DFT results

At the r2SCAN meta-GGA level, Nd2Tc2O7 (space group Fd-3m, No. 227) (300 K) shows a frequency at 50% cumulative lattice thermal conductivity of 54 cm-1 and a frequency at 90% cumulative lattice thermal conductivity of 181 cm-1.
At the HSE06 hybrid DFT level, Ga3AlP4(102) (space group I-42m, No. 121) (Ga3AlP4 termination above Ga3AlP4, from the bulk band edges) shows a surface electron affinity (EA) of 3.60 eV.
At the r2SCAN meta-GGA level, Y3Ga2Ge3 (space group I4cm, No. 108) shows an average partial charge on yttrium by Bader partitioning of 1.61 e, an average partial charge on gallium by Bader partitioning of -0.48 e and an average partial charge on germanium by Bader partitioning of -1.29 e.
At the r2SCAN meta-GGA level, BaAlSi4O3N5 (space group Cmc21) shows a K/G of 1.82, a longitudinal sound velocity v_L of 8.44 km s⁻¹, a transverse sound velocity of 4.75 km s⁻¹, a mean sound velocity v_m of 5.28 km s⁻¹, a Debye characteristic temperature of 671 K and a minimum lattice thermal conductivity κ_min of 1.8 W/m-K.
At the r2SCAN+U level, NaCrF4 (space group P21/c) shows an electron DOS mass m_de of 5.0 m0, a N_C (300 K) of 2.8e+20 cm⁻³, an energy of the next same-spin conduction band above the lowest conduction band of 0.81 eV, a m_h of 23 m0, a m_h* (DOS) of 27 m0 and an effective valence band density of states (300 K) of 3.6e+21 cm⁻³.
According to r2SCAN+rVV10, TlAuI2Br6 (space group P-1, No. 2) has a zz component of the Tl electric-field-gradient tensor in its principal axis system of -6.95 ×10²¹ V/m², a zz component of the I electric-field-gradient tensor in its principal axis system of 165 ×10²¹ V/m², an EFG asymmetry (I) of 0.06, an I NQCC (absolute value) of 2751 MHz and a highest pure quadrupole resonance frequency of iodine of 825 MHz.
According to r2SCAN+rVV10 with HSE06 band edges, Pb3O4(110) on top of TlSe(110) has a valence band offset ΔE_v (positive if lower in TlSe) of -1.23 eV and a conduction band offset ΔE_c (positive if lower in TlSe) of -0.01 eV.
According to HSE06 + SOC, Ba3SrSi2 (space group Pmc21) has a relaxation-time-normalized electrical conductivity of the undoped crystal at 300 K of 1.1e-05 ×10¹⁸ per Ω m s, a relaxation-time-normalized electrical conductivity of the undoped crystal at 600 K of 0.011 ×10¹⁸ per Ω m s and a relaxation-time-normalized electrical conductivity of the undoped crystal at 900 K of 0.15 ×10¹⁸ per Ω m s.
At the r2SCAN+rVV10 with HSE06 band edges level, S on F's site in Sc2CF2 (space group P-3m1) (in the growth that favours it most) shows a defect formation energy of the 0 charge state for E_F at the valence band edge of 3.12 eV and a defect formation energy of the -1 charge state for E_F at the valence band edge of 3.18 eV.
According to r2SCAN meta-GGA, BaAg2MgV2O8(0001) (space group P-3, No. 147) (half a plane of Ba termination above O) has a change in distance of the outermost Ba atoms from the slab midplane on relaxation of -0.27 Å.
According to r2SCAN meta-GGA, RhPdPt4 (space group Fddd, No. 70) has an EFG asymmetry (Rh) of 0.92, a zz component of the Pd electric-field-gradient tensor in its principal axis system of 1.19 ×10²¹ V/m², a Pd NQCC (absolute value) of 19.1 MHz and a highest pure quadrupole resonance frequency of palladium of 5.72 MHz.
At the r2SCAN+U level, CaCu3Cr4O12 (space group Im-3) shows a logarithmic volume derivative of the magnetic moment of 0.56 and a bulk modulus of elasticity of 224 GPa.